{"formula": "TiN", "xc": "derived from r2SCAN and from the RPA on formation and cohesion (on r2SCAN's orbitals)", "absolute difference between the RPA and DFT formation energies [eV atom⁻¹]": 0.183}